First-principles data

Within PBE0@PBE, ordered Sn<sub>0.25</sub>Ge<sub>0.75</sub>Se<sub>0.75</sub>Te<sub>0.25</sub> (space group Pm) (+2.4% biaxial strain in the (001) plane, other dimensions held) is found to have a theoretical band gap of 1.8 eV. Within hybrid DFT (HSE06), BiCuMgS<sub>3</sub> (bismuth copper magnesium sulfide) (space group P2<sub>1</sub>/m) is found to have a theoretical band gap of 1.3 eV. ordered Cd<sub>0.5</sub>Zn<sub>0.5</sub>Te (space group Pmc2<sub>1</sub>) (+1.5% shear strain between [100] and [001]) was studied in PBE0, where its theoretical band gap equals 2.5 eV. Within hybrid DFT (HSE06), SrLaAgS<sub>3</sub> (strontium lanthanum silver sulfide) (space group Pnma) is found to have a theoretical band gap of 2.5 eV. Within hybrid DFT (HSE06), Cu<sub>4</sub>P<sub>3</sub>S<sub>4</sub> (space group P-1) (on the lattice of Cu4P3Se4) is found to have a theoretical band gap of 2.0 eV. Within DFT (PBEsol), a film with its surfaces parallel to the (0001) planes of NbCo<sub>3</sub> intermetallic (about 14 Å thick, with Ir for the outermost Co) is found to have a theoretical band gap of 0.0 eV. SrMnGe (space group P4/nmm) (+1% uniaxial strain along [001]) was studied in WC, where its theoretical band gap equals 0.0 eV. Within DFT (r2SCAN), Os<sub>9</sub>O<sub>10</sub> (osmium oxide) (space group P-1) is found to have a theoretical band gap of 0.0 eV.